DFT results

At the r²SCAN+D4 level, ThTeIF (P2$_{1}$/m) shows a unit-cell volume (Z = 2) of 221.3 Å³.
According to DFT (r2SCAN), B1 lanthanum monosulfide has a volume of the conventional unit cell of 204.2 Å³ and a number of atoms in the cell of 8.
According to DFT (PBEsol), TiVTc$_{4}$ (P4/mmm) has a conventional cell volume of 83.76 Å³ and a number of atoms in the cell of 6.
At the SevenNet-0 (machine-learned potential) level, KAgC$_{2}$ (P4$_{2}$/mmc) shows a unit-cell volume of 204.5 Å³, a number of atoms in the cell of 8 and a volume per atom of 25.56 Å³.
At the r²SCAN+D4 level, beta-AgMgSb (P4/nmm) shows a cell volume V of 132.5 Å³ and a number of formula units Z of 2.
At the DFT (r2SCAN) level, TiMo$_{7}$ (P4/mmm) shows a unit cell volume (Z = 1) of 124.8 Å³.
According to DFT (PBEsol), FePb$_{2}$ (Fmmm) has a conventional cell volume (24 atoms) of 506.3 Å³ and a volume per atom of 21.10 Å³.
At the DFT (PBEsol) level, PtNi$_{3}$Ge$_{4}$ (Cmmm) shows a cell volume of 213.7 Å³ and a number of formula units Z of 2.
At the DFT (PBEsol) level, La2Cu2GeGa (P-6m2) shows a unit-cell volume of 129.1 Å³, a number of formula units Z of 1 and a volume per atom of 21.52 Å³.
According to DFT (r2SCAN), B2 MgAg (Pm-3m) has a volume of the conventional unit cell of 36.14 Å³, a number of atoms in the cell of 2 and a volume per atom of 18.07 Å³.
According to PET-OMat-S (machine-learned potential), Co$_{5}$Al$_{2}$Cu (P3m1) has a conventional cell volume (Z = 1) of 94.07 Å³.
At the DFT (r2SCAN) level, RaCaSi (P4/nmm) shows a unit cell volume (6 atoms) of 212.2 Å³.